First-principles data

spinel Zn2SnO4 (Fd-3m, cubic) / hybrid DFT (HSE06) / cell volume V 646.7 Å³ / number of atoms in the cell 56
Ag2O (Fm-3m) / DFT (PBEsol) / cell volume V (Z = 4) 180.5 Å³ / volume per atom 15.04 Å³
Ca4TeSF4 (Cmmm, orthorhombic) / DFT (PBEsol) (remark: doubtful: it relaxed to a cell whose proportions differ from the given one's by over 8%) / unit cell volume (Z = 2) 354.8 Å³
ZnO (F-43m, cubic) / DFT (PBE) / conventional cell volume (Z = 4) 99.18 Å³ / volume per atom 12.40 Å³
Ca2MgCu2 (Immm, orthorhombic) / DFT (PBEsol) / unit-cell volume (Z = 2) 222.1 Å³
Pd5Pb3 (Pmma, orthorhombic) / DFT (r2SCAN) / unit cell volume 608.0 Å³ / number of formula units Z 4 / volume per atom 19.00 Å³
Sr2Pd2In (C2/c, monoclinic) / DFT (r2SCAN) / unit-cell volume 514.0 Å³ / number of atoms in the cell 20 / volume per atom 25.70 Å³
Ti3S2Se4 (P-3m1, trigonal) / optB86b-vdW / volume of the unit cell 184.2 Å³ / number of formula units Z 1
Nb3SbS6 (Cm) / r2SCAN+rVV10 / unit-cell volume (Z = 12) 2680 Å³
ordered LaNi4Si0.5Ge0.5 (Immm, orthorhombic) / DFT (PBEsol) / unit-cell volume 337.4 Å³ / number of atoms in the cell 24
ilmenite-type ZnSnO3 (R-3) / rigid-ion Morse (force field) / unit-cell volume (hexagonal axes, 30 atoms) 336.6 Å³
Hf2Si (I4/mcm, tetragonal) / DFT (r2SCAN) / volume of the unit cell 222.4 Å³ / number of formula units Z 4 / volume per atom 18.53 Å³
BaZnGaGe2 (I-4m2, tetragonal) / DFT (r2SCAN) / volume of the unit cell 224.1 Å³ / number of formula units Z 2
GaSiSb (P-42m, tetragonal) / r2SCAN+rVV10 / unit cell volume (72 atoms) 1825 Å³
W5O12 (Pbcn, orthorhombic) / r2SCAN+U / volume of the conventional unit cell 1252 Å³ / number of atoms in the cell 68
wurtzite InSb (P6_3mc, hexagonal) / PET-OMAD-S+D3(BJ) (machine-learned potential) / unit cell volume 133.4 Å³ / number of atoms in the cell 4 / volume per atom 33.34 Å³